| Formula | Space group | System | observed | Theory | Remark | Result |
|---|---|---|---|---|---|---|
| orthorhombic Co6GaMn5 | #65 | - | - | DFT-r2SCAN | - | average DOS within approximately ±0.4 eV of the Fermi level 0.759 states/eV per atom; spin polarization near EF 46.79 %; shear modulus (VRH average) 120.3 GPa; E_Hill 300.7 GPa; maximum local spin moment 3.065 μB; Poisson's ratio (Hill) 0.250 |
| tetragonal Rh3Zn | #139 | Hg_Zn, 1 out of 8 | - | r2SCAN+SOC | - | average DOS within approximately ±0.4 eV of the Fermi level 0.851 states/eV per atom |
| orthorhombic TiV3 | #65 | - | - | DFT-PBEsol | - | average DOS within approximately ±0.4 eV of the Fermi level 1.645 states/eV per atom; maximum phonon frequency at Γ (simulation cell) 260.7 cm⁻¹ |
| Ir3WO8 | Immm | - | - | DFT-HSE06 | - | average DOS within approximately ±0.4 eV of the Fermi level 0.102 states/eV per atom; spin polarization near EF -22.08 %; maximum local spin moment 0.330 μB |
| orthorhombic Co12TaTi3 | #71 | at 3 GPa | - | DFT-PBEsol | - | average DOS within approximately ±0.4 eV of the Fermi level 1.291 states/eV per atom; spin polarization near EF -36.54 %; maximum local spin moment 1.186 μB |
| monoclinic Nb2O6Sc | #4 | +2% [100] uniaxial strain | - | DFT-HSE06 | - | average DOS within approximately ±0.4 eV of the Fermi level 0.216 states/eV per atom |
| A15 GeNb3 | - | - | - | DFT-PBEsol | - | average DOS within approximately ±0.4 eV of the Fermi level 1.102 states/eV per atom |
| Mg3Zn8Ga | Cm | neutral B interstitial, 36-atom cell | - | DFT-r2SCAN | - | average DOS within approximately ±0.4 eV of the Fermi level 0.261 states/eV per atom |
| Magnéli phase O17Ti9 | - | +2% (010) biaxial strain, out-of-plane dimension fixed | - | DFT-r2SCAN | - | average DOS within approximately ±0.4 eV of the Fermi level 0.557 states/eV per atom; average in-plane stress (tensile positive) 8.632 GPa |
| Ba2IrZn6 | P-3m1 | - | - | DFT-PBEsol | - | average DOS within approximately ±0.4 eV of the Fermi level 0.536 states/eV per atom |
| hexagonal Ge2SiTi3 | #194 | neutral V_Si, supercell of 36 atoms | - | DFT-r2SCAN | - | average DOS within approximately ±0.4 eV of the Fermi level 0.433 states/eV per atom |
| Rh8Pd | I4/mmm | - | - | r2SCAN+D3(BJ) | - | average DOS within approximately ±0.4 eV of the Fermi level 1.412 states/eV per atom |
| cubic MoZn3 | #221 | - | - | DFT (LDA) | - | average DOS within approximately ±0.4 eV of the Fermi level 0.337 states/eV per atom |
| orthorhombic MoNb6Ta4Ti | #44 | - | - | DFT-r2SCAN | - | average DOS within approximately ±0.4 eV of the Fermi level 1.262 states/eV per atom; mixing energy relative to Nb6Mo5Ti and Nb6Ta5Ti in the Immm structure -1.771 meV atom⁻¹ |
| tetragonal Al4Ni2TiZn | #139 | Sc_Ti, 1 out of 4 | - | DFT-PBEsol | doubtful: it relaxed to a cell whose proportions differ from the given one's by over 8% | average DOS within approximately ±0.4 eV of the Fermi level 0.439 states/eV per atom |
| trigonal Ga5InN5Sb | #156 | - | - | HISS | - | average DOS within approximately ±0.4 eV of the Fermi level 0.075 states/eV per atom |
| orthorhombic AuPSr | #47 | - | - | DFT-r2SCAN | - | average DOS within approximately ±0.4 eV of the Fermi level 0.221 states/eV per atom |
| tetragonal Co11Hf9 | #87 | - | - | DFT-HSE06 | - | average DOS within approximately ±0.4 eV of the Fermi level 0.405 states/eV per atom |
| MnPt5 | C2/m | - | - | DFT-HSE06 | not the ground state | average DOS within approximately ±0.4 eV of the Fermi level 0.597 states/eV per atom; spin polarization near EF -18.89 %; maximum local spin moment 4.396 μB |
| trigonal Mo3NbSe7Te | #156 | -2% (0001) biaxial strain | - | r2SCAN+D3(BJ) | - | average DOS within approximately ±0.4 eV of the Fermi level 0.303 states/eV per atom; ΔE vs. the undeformed cell 12.12 meV atom⁻¹; average in-plane stress (tensile positive) -4.507 GPa |
| Ti2V4CN5 | P3m1 | on the lattice of Ti2W4CN5 | - | DFT-PBEsol | - | average DOS within approximately ±0.4 eV of the Fermi level 0.549 states/eV per atom; spin polarization near EF 0.24 %; maximum local spin moment 0.476 μB |
| L21 Co2MnSi | - | - | ordered moment = 3.57 μB (Heusler, for Mn) | DFT-r2SCAN | - | average DOS within approximately ±0.4 eV of the Fermi level 0.293 states/eV per atom; spin polarization near EF 88.05 %; maximum local spin moment 3.152 μB |
| Heusler Co2GaMn | #225 | Bi_Mn, 1 out of 8 | - | DFT-PBEsol | - | average DOS within approximately ±0.4 eV of the Fermi level 0.647 states/eV per atom; spin polarization near EF 53.57 %; net μ_spin per cell 30.52 μB; maximum local spin moment 2.794 μB |
| orthorhombic BPd2 | #58 | P_B, 1 out of 8 | - | DFT-HSE06 | - | average DOS within approximately ±0.4 eV of the Fermi level 0.194 states/eV per atom |
| tetragonal Cu2P2SiSnZr2 | #115 | - | - | DFT-r2SCAN | - | average DOS within approximately ±0.4 eV of the Fermi level 0.178 states/eV per atom |
| hexagonal Co12Mo2TaW | #187 | - | - | r2SCAN+rVV10 | - | average DOS within approximately ±0.4 eV of the Fermi level 0.640 states/eV per atom; spin polarization near EF -4.62 %; maximum local spin moment 0.726 μB |
| cubic MgNi2 | #227 | Mn_Ni, 1 out of 16 | - | AM05 | - | average DOS within approximately ±0.4 eV of the Fermi level 0.866 states/eV per atom; spin polarization near EF 1.69 %; maximum local spin moment 2.771 μB |
| orthorhombic NbPt2 | #71 | - | - | DFT-HSE06 | - | average DOS within approximately ±0.4 eV of the Fermi level 0.429 states/eV per atom |
| monoclinic Mg7YZn5 | #8 | neutral V_Mg (next to 6 Mg, 2 Y and 4 Zn), supercell of 26 atoms | - | DFT-PBEsol | - | average DOS within approximately ±0.4 eV of the Fermi level 0.401 states/eV per atom |
| CaW2B6 | Immm | neutral N interstitial, 27-atom cell | - | DFT-PBEsol | - | average DOS within approximately ±0.4 eV of the Fermi level 0.266 states/eV per atom |
| tetragonal InRh3Sn4Sr2 | #115 | neutral In_Sn (site 2 of 3), supercell of 30 atoms | - | DFT-r2SCAN | - | average DOS within approximately ±0.4 eV of the Fermi level 0.578 states/eV per atom |
| rhombohedral MoW3 | #166 | - | - | DFT-r2SCAN | - | average DOS within approximately ±0.4 eV of the Fermi level 0.463 states/eV per atom; maximum phonon frequency at Γ (simulation cell) 236.8 cm⁻¹ |